At the HSE level, Ba$_{2}$LaTaO$_{6}$ (space group C2/m, no. 12) shows a theoretical band gap of 5.1 eV.